First-principles data

At the MACE-MPA-0 (machine-learned potential) level, Au2Pt4Se3S3 (space group P3m1) shows a unit-cell volume of 235.4 Å³ and a number of formula units Z of 1. According to SCAN+rVV10, Al2STe2 (space group Imm2) has a unit-cell volume of 287.9 Å³ and a number of atoms in the cell of 10. According to r²SCAN, Ta2HfB4 (space group Immm) has a unit-cell volume of 148.8 Å³ and a number of atoms in the cell of 14. At the r²SCAN+rVV10 level, γ-selenium dioxide shows a unit-cell volume of 333.6 Å³, a number of formula units Z of 8 and a volume per atom of 13.90 Å³. At the GGA-PBEsol level, Ti8C5 (space group R-3m) shows a unit-cell volume (hexagonal axes) of 470.7 Å³, a number of formula units Z of 3 and a volume per atom of 12.07 Å³. At the r²SCAN level, Al3PtRu4NbTi (space group Amm2) shows a unit-cell volume of 287.3 Å³ and a number of formula units Z of 2. At the r²SCAN level, molybdenum diselenide (space group Pnnm) shows a unit-cell volume (6 atoms) of 116.3 Å³. At the GGA-PBEsol level, NiAs-type PtSb (space group P6_3/mmc) shows a unit-cell volume (Z = 2) of 82.44 Å³. According to r²SCAN, CaMg2Bi2 (space group P-3m1) has a unit-cell volume (Z = 1) of 150.4 Å³ and a volume per atom of 30.07 Å³. According to rev-vdW-DF2, Sn2HfS3Se3 (space group R3) has a unit-cell volume (hexagonal axes, Z = 3) of 668.6 Å³. According to optB86b-vdW, GaZnPt2 (space group P4/mmm) has a unit-cell volume (4 atoms) of 58.28 Å³. At the PET-OMAD-S (machine-learned potential) level, Al2InP3 (space group P3m1) shows a unit-cell volume of 132.1 Å³ and a number of formula units Z of 1. At the r²SCAN level, MgKB3O6 (space group C222_1) shows a unit-cell volume of 652.1 Å³, a number of atoms in the cell of 44 and a volume per atom of 14.82 Å³. At the PBEsol+D3 level, SnCdO2 (space group P4mm) shows a unit-cell volume (Z = 1) of 64.79 Å³. According to GGA-PBEsol, Pt5Yb (space group P6/mmm) has a unit-cell volume of 105.4 Å³ and a number of atoms in the cell of 6. According to GGA-PBEsol, Al4Ga3InSbAs7 (space group P1) has a unit-cell volume of 387.6 Å³ and a number of formula units Z of 1.